Simulation summary

Calculations on Ba18Y11RhMo6O54 (P-1) with r²SCAN yield a volume of the unit cell of 1366 Å³ and a number of formula units Z of 1.
Calculations on AgYSSe (R3m) with HSE yield a cell volume V (hexagonal axes, Z = 3) of 274.4 Å³ and a volume per atom of 22.86 Å³.
Calculations on chalcopyrite copper indium diselenide with RPBE yield a unit cell volume of 439.3 Å³ and a number of formula units Z of 4.
With r²SCAN, we obtain for KCu3Te2 (C2/m) a cell volume V of 565.4 Å³, a number of atoms in the cell of 24 and a volume per atom of 23.56 Å³.
Calculations on 4Ha-niobium diselenide with r2SCAN+rVV10 yield a unit cell volume of 265.8 Å³, a number of formula units Z of 4 and a volume per atom of 22.15 Å³.
Calculations on Ba2ThAg2Se5 (C2/m) with PET-MAD-S 1.6 (machine-learned potential) yield a volume of the unit cell (Z = 2) of 584.1 Å³.
Calculations on Cs2Mo2O7 (cesium dimolybdate) (C2/m) with r2SCAN+rVV10 yield a cell volume (Z = 2) of 483.3 Å³.
With r²SCAN, we obtain for L21 Ru2FeSn a unit-cell volume of 236.5 Å³, a number of formula units Z of 4 and a volume per atom of 14.78 Å³.
Calculations on BaAgCuO2 (C2/c) with GGA-PBE yield a volume of the conventional unit cell of 361.9 Å³, a number of formula units Z of 4 and a volume per atom of 18.09 Å³.
Calculations on C15H18F2O4 (P21) with r2SCAN+rVV10 yield a unit cell volume (78 atoms) of 664.6 Å³.
Calculations on Pd4SiSb (Pnma) with r2SCANh yield a unit cell volume of 381.8 Å³, a number of formula units Z of 4 and a volume per atom of 15.91 Å³.
Calculations on trirutile lithium hexafluorotitanate with GGA-PBEsol yield a volume of the unit cell (18 atoms) of 191.4 Å³ and a volume per atom of 10.63 Å³.
Calculations on Ta4Ni3P (I4/mcm) with GGA-PBE yield a cell volume V of 465.9 Å³ and a number of formula units Z of 4.
With GGA-PBE, we obtain for rock-salt VN (Fm-3m) a unit cell volume (Z = 4) of 70.47 Å³ and a volume per atom of 8.809 Å³.
With r²SCAN, we obtain for Ba6Si (P-3m1) a cell volume (7 atoms) of 428.8 Å³.
With r²SCAN, we obtain for Ti2CO (R3m) a cell volume V (hexagonal axes) of 120.5 Å³ and a number of formula units Z of 3.